DFT results

Task: estimate the SCAN result for KRbHgTe (potassium rubidium mercury telluride) [F-43m].
Answer: me* 0.38 m_e

Task: estimate the rVV10 result for CO₂ (carbon dioxide) [Pa-3] (at 4 GPa).
Answer: me* 0.77 m_e